{"formula": "Sc2CF2", "sg": "No. 164", "xc": "LDA", "lowest ω_opt(Γ) (< 0 if imaginary) [1/cm]": 196.0}
{"formula": "KNa4CuO2S", "sg": "No. 123", "xc": "r²SCAN", "density-of-states mass of conduction electrons [m₀]": 0.83, "NC (300 K) [per cm³]": 1.9e+19, "energy of the next conduction band above the lowest one [eV]": 2.00, "mh* [m₀]": 11, "effective hole mass for density of states calculations [m₀]": 13, "effective density of states at the valence band edge at 300 K [per cm³]": 1.2e+21}
{"formula": "Sr2BN2Cl", "sg": "No. 62", "case": "neutral B vacancy defect, under boron-rich conditions", "xc": "r²SCAN", "defect formation energy without geometry optimisation [eV]": 8.13, "ΔM_net [Bohr magnetons]": 1}
{"formula": "LiBaSb", "sg": "No. 194", "xc": "r2SCAN+rVV10", "me* in the ab plane [m₀]": 0.32, "electron m* (∥ c) [m₀]": 0.84}
{"formula": "BaSi2B2O8", "sg": "No. 62", "case": "for T = 300 K", "xc": "r²SCAN", "phonon thermal conductivity [W/m-K]": 4.6, "κ_lat without phonon-isotope scattering [W/m-K]": 4.7, "κL at 100 nm grain size [W/m-K]": 3.2, "phonon thermal diffusivity [mm²/s]": 2.2, "constant-volume heat capacity [MJ/(m³ K)]": 2.05, "Cv-weighted anharmonic phonon linewidth as % of frequency": 1.2}
{"formula": "usovite (Ba2CaMgAl2F14)", "xc": "r²SCAN", "elastic constant C11 [GPa]": 115, "elastic constant C12 [GPa]": 54.1, "elastic constant C13 [GPa]": 41.2, "elastic constant C22 [GPa]": 124, "elastic constant C23 [GPa]": 44.3, "elastic constant C33 [GPa]": 135}
{"formula": "SrAuF4", "sg": "No. 140", "xc": "r²SCAN", "volume [Å³ per atom]": 15.8}
{"formula": "CrSeI", "sg": "Cmcm", "xc": "r2SCAN+rVV10", "mean Cr spin moment together with the spin it induces in its surroundings [Bohr magnetons]": 3}
{"formula": "Sr3ZrGe2O9", "sg": "P-3m1", "case": "(10-10) surface", "xc": "r²SCAN", "valence band maximum below the vacuum level [eV]": 6.69}
{"formula": "Cu6ZnGe", "sg": "P-6m2", "xc": "r²SCAN", "Drude plasma frequency in the a direction [eV]": 6.5, "ħω_p,c [eV]": 8.0}
{"formula": "Nb3W2Mo", "sg": "Amm2", "xc": "HSE06", "calculated bandgap energy [eV]": 0.00}
{"formula": "ordered Mg0.75Cd0.25O", "sg": "No. 65", "xc": "SG4", "electron effective mass m* [m₀]": 0.27}